Computed values

When the (101) NaRhSn surface (space group No. 62) is calculated with DFT-r2SCAN, the r2SCAN molecular adsorption energy of CO2 is -1.57 eV.